DFT results

Cu₂CdSiO₄ (space group C2/m, #12) by GGA-PBEsol => volume of the unit cell 185.0 Å³, number of formula units Z 2, volume per atom 11.56 Å³
NaICl₂ (space group R3̄m, #166) by r²SCAN => volume of the unit cell (hexagonal axes, Z = 3) 372.5 Å³, volume per atom 31.04 Å³
K₂AgBi (space group P6₃/mmc, #194) by r²SCAN+rVV10 => volume of the unit cell (Z = 2) 268.2 Å³
iron dichloride (space group R3̄m, #166) by DFT-LDA => volume of the unit cell (hexagonal axes) 168.7 Å³, number of atoms in the cell 9
BaGa2B2O7 (space group Cmcm) by HSE => volume of the unit cell (Z = 4) 599.0 Å³
Sr2FeWO6 (space group P21/c) by r²SCAN => volume of the unit cell 247.4 Å³, number of formula units Z 2, volume per atom 12.37 Å³
Y₂Co₃RuGe₄ (space group P4̄m2, #115) by GGA-PBEsol => volume of the unit cell 158.5 Å³, number of formula units Z 1, volume per atom 15.85 Å³
WRh₃ (space group P6₃/mmc, #194) by PET-OMAD-S (machine-learned potential) => volume of the unit cell 110.8 Å³, number of formula units Z 2, volume per atom 13.85 Å³
bismuth sulphide (space group R3̄m, #166) by CHGNet 0.3.0+D3(BJ) (machine-learned potential) => volume of the unit cell (hexagonal axes) 377.5 Å³, number of formula units Z 3
AgTiVO₅ (space group C2/m, #12) by r²SCAN => volume of the unit cell (Z = 4) 388.2 Å³
Au₅Sn₆ (space group C2/m, #12) by r²SCAN => volume of the unit cell 550.9 Å³, number of formula units Z 2
ZrNbMoIr (space group F4̄3m, #216) by DFT-LDA => volume of the unit cell 260.1 Å³, number of formula units Z 4